First-principles data

We ran HSE (33% exact exchange) with PBEsol spin-orbit shift on As-doped CdTe (10^16.75 cm⁻³) grown at 1000 °C with an anion share of 0.2 and found that its acceptor depth is 0.0821 eV.
When Mg-doped Cu2O (10^17.1 cm⁻³) grown at 1100 °C with an anion share of 0.62 is calculated with VASP (PBEsol with hybrid band edges), the acceptor depth is 0.145 eV and the decimal logarithm of the compensation charge density in cm⁻³ is 19.7.
We ran HSE06 defect energies with PBEsol corrections on CuAlO2 containing 10^19.3 Mg atoms/cm³, grown at 1060 °C, anion richness 1 (0 = anion-poor, 1 = anion-rich) and copper share 0 and found that its acceptor depth is 0.541 eV, its decimal logarithm of the compensation charge density in cm⁻³ is 13.39, its log₁₀ solid solubility (cm⁻³) is 19.63 and its chemical-potential supersaturation is -0.0990 eV.